First-principles data

crystal, space group, theory, remark, result
Pd5BiAs, P4/mmm, r²SCAN, -, unit cell volume 119.4 Å³; number of atoms in the cell 7
Ag2 Al1, Cmmm, EAM (force field), doubtful: it relaxed to a cell whose proportions differ from the given one's by over 8%, unit cell volume (Z = 4) 201.5 Å³
Ba2 S1 Se2, I4₁md, r2SCAN+rVV10, -, unit cell volume (20 atoms) 595.6 Å³
Ag2 Br2 Cl4 In1 Li1, P1, vdW-DF-C09, -, unit cell volume 234.7 Å³; number of atoms in the cell 10
Ca8 F12 O40 Si19, P1, r²SCAN, -, unit cell volume (Z = 1) 1070 Å³
rock-salt germanium monosulfide, Fm-3m, LDA, -, unit cell volume (8 atoms) 148.3 Å³; volume per atom 18.54 Å³
As1 Cs1 Ga1 H1, P3m1, PBEsol, -, unit cell volume (Z = 1) 95.27 Å³
CdZn7Te8, R3m, r²SCAN, -, unit cell volume (hexagonal axes) 1409 Å³; number of atoms in the cell 48; volume per atom 29.34 Å³
Br6 Ir1 K1 Rb2, Fm-3m, AM05, -, unit cell volume (Z = 4) 1395 Å³; volume per atom 34.88 Å³
Li9 Si4, P6₃/mmc, PBE, -, unit cell volume (26 atoms) 391.8 Å³
O3 Sc1 Ti1, Pnma, r2SCAN+U, -, unit cell volume (20 atoms) 213.4 Å³; volume per atom 10.67 Å³
K2MgF4, I4/mmm, LDA, -, unit cell volume (14 atoms) 194.5 Å³
L12 uranium trialuminide, -, SevenNet-0 (machine-learned potential), not the ground state, unit cell volume (Z = 1) 77.37 Å³
Hf2 Hg1 Pt2 Zn1, C2/m, TM, -, unit cell volume 210.6 Å³; number of formula units Z 2
YPd2Al, P63/mmc, HSE06, -, unit cell volume 150.1 Å³; number of atoms in the cell 8; volume per atom 18.77 Å³
Ag2 Co1 Sc3, P4/mmm, MACE-MPA-0 (machine-learned potential), -, unit cell volume (Z = 1) 111.2 Å³